First-principles data

hexagonal LiBaAs (P-6m2), Se incorporated on the As sublattice by HSE => trap level Et − Ev (0/+) 1.22 eV, trap depth Ec − Et (0/+) 0.00 eV
Ti6SnTe (Pm-3) by r2SCAN+rVV10 => mass density 6.24 g/cm^3, signed distance to the hull of all other phases (positive above) 21 meV per atom, cohesive energy per atom 4.82 eV per atom, N(EF) 0.70 per eV per atom
monoclinic Sr2MgGa2As4 (C2/m) by WC => theoretical bandgap energy 0.00 eV
monoclinic Zr2ZnSi2 (C2/m) by r²SCAN => L* (CIELAB colour) 76, CIE a* 0.00, b* (CIELAB color) 3, C* (CIELAB color) 3
monoclinic Ca2Pd(PO4)2 (C2/m) by r2SCAN with spin–orbit coupling => spin splitting ΔEVB 0.00 meV, linear-in-k valence-band spin-splitting parameter 0.00 eV Å, conduction-band spin splitting Δc 0.00 meV, conduction-band spin-splitting coefficient α 0.00 eV Å
monoclinic C10H9NO (P2_1) by r2SCAN+rVV10 => density of states effective mass for electrons 8.2 m0, Nc at 300 K 5.9e+20 per cm³, energy separation to the next conduction band 0.00 eV, hole eff. mass 9.6 m0, m*_DOS,h 7.6 m0, 300 K effective density of valence-band states NV 5.2e+20 per cm³
trigonal BaSr(SO4)2 (P-3m1) by HSE => theoretical bandgap energy 6.78 eV
cubic Mg3AuN (Pm-3m) by PET-OMAD-S (machine-learned potential) => polycrystalline longitudinal sound velocity 4.934 km/s, polycrystalline transverse sound velocity 2.807 km/s, elastic Debye temperature θD 375.3 K
perovskite potassium magnesium fluoride (Pm-3m), interstitial H by r2SCAN with HSE06 band edges => zero-phonon energy for hole capture at a centre of charge 0 6.46 eV, Franck–Condon shift for hole capture at charge 0 5.00 eV, average phonon energy for hole capture in charge state 0 24 meV, lower bound on the HR factor for hole capture at charge 0 207.2, classical barrier ΔEb for non-radiative hole capture in the 0 charge state 0.11 eV, free-to-bound emission peak (radiative hole capture, initial q = 0) 1.46 eV
cubic MgNi2Zn (Fm-3m) by r²SCAN => absorptive part of the interband relative permittivity at 3 eV 8.1, absorptive part of the interband relative permittivity at 5 eV 5.5
Ni5GaSe8 (F-43m) by r²SCAN => μ0M 0.13 T, spin polarization P at the Fermi energy 98 %
monoclinic NaLiMgZrSe4 (P2/m) by GGA-PBEsol => polycrystalline longitudinal sound velocity 4.237 km/s, polycrystalline transverse sound velocity 2.444 km/s, elastic Debye temperature θD 291.0 K
monoclinic Co2F5 (Cc) by r2SCAN+U => magnetic moment per atom 0.00 μB/atom
CoNi3Zn (P21/m) by r2SCAN with spin–orbit coupling => spin magnetisation 0.72 T
tetragonal La2PtGa7 (P4mm) by r²SCAN => elastic constant C11 122 GPa, elastic constant C12 66.6 GPa, elastic constant C13 62.7 GPa, elastic constant C33 139 GPa, elastic constant C44 44.4 GPa, elastic constant C66 42.1 GPa
orthorhombic TiMnP (Pnma) by r²SCAN => V/N 12.9 Å³/atom